Simulation summary

Ga3Ni12Nb (P4/mmm, no. 123)
functional: r2SCAN
energy above hull: 0.0 meV/atom
cohesive energy: 4.72 eV/atom
states at Fermi level: 0.49 per eV per atom
unenhanced Sommerfeld coefficient: 18.7 mJ/(mol K²)
density: 9.24 g/cm³